DFT results

Crystal  Functional  Remark  Valence offset (film less substrate) [eV]  Conduction offset (film less substrate) [eV]  lab value
MgF2 (110)/SrTiO3 (100) heterostructure  r²SCAN+rVV10 with HSE06 band edges  -  -3.35  2.95  -
Fd-3m C(100) on R-3 CaPdF6(10-11)  r²SCAN+rVV10 with HSE06 band edges  -  2.40  3.27  -
K3Sb (0001)/AgYTe2 (001) heterostructure  r²SCAN+rVV10 with HSE06 band edges  -  0.85  0.28  -
Pmc21 ScAlN2(110) [wurtzite (10-10)] on P21/m TiS3(001)  r²SCAN+rVV10 with HSE06 band edges  -  0.181  3.30  -
rhombohedral Ga2O3 (0001)/AlPO4 (0001) heterostructure  r²SCAN+rVV10 with HSE06 band edges  -  0.874  -2.33  -
CoCr2O4 (100)/MgAl2O4 (100) heterostructure  r²SCAN+rVV10 with HSE06 band edges  -  1.95  -1.46  -
InGaAs2 (100) [zincblende (110)]/InAs (110) heterostructure  r²SCAN+rVV10 with HSE06 band edges  not checked against measurements  0.06  0.33  -
YF3 (010)/GeSe (001) heterostructure  r²SCAN+rVV10 with HSE06 band edges  -  -5.61  3.37  -
Pnma BaCO3(001) on I-42d CuAlSe2(101)  r²SCAN+rVV10 with HSE06 band edges  -  -1.58  2.38  -
P63mc ZnO(11-20) on Pnma LaInO3(110)  r²SCAN+rVV10 with HSE06 band edges  -  0.360  -1.47  -
SrTiO3 (110)/CaBr2 (010) heterostructure  r²SCAN+rVV10 with HSE06 band edges  -  -0.284  -2.83  -
F-43m GaP(110) on Fd-3m Ge(110), fit 3  r²SCAN+rVV10  this method missed its lab check  -1.01  0.40  the interface of Ge with GaP: valence band offset 0.8 eV (in size, (110) face, amorphous Ge on GaP(110), photoemission), conduction band offset 0.77 eV (in size, (110) face, amorphous Ge on GaP(110), photoemission)
GaAs (110)/Bi2Al4O9 (100) heterostructure, coincidence cell 2  r²SCAN+rVV10 with HSE06 band edges  -  2.38  -0.177  -
F-43m VFeSb(110) on Fd-3m Ge(110), fit 2  r²SCAN+rVV10 with HSE06 band edges  -  -0.680  0.0942  -
AgAlTe2 (110)/ZnTe (110) heterostructure  r²SCAN+rVV10  not checked against measurements  0.03  0.03  -
ZnSnP2 (100)/CuBr (100) heterostructure, coincidence cell 2  r²SCAN+rVV10  not checked against measurements  0.00  0.42  -